Formula, Space group, Case, Functional, "Mean width of the phonons, as a share of their frequency, at 300 K by the Boltzmann equation in HSE06 [%]", Share of the lattice thermal conductivity that is tunnelling between modes at 300 K by the Boltzmann equation in HSE06 [%]
NiTa2O6, P42/mnm, temperature: 300, Boltzmann equation in the hybrid HSE06, 3.50, 9.00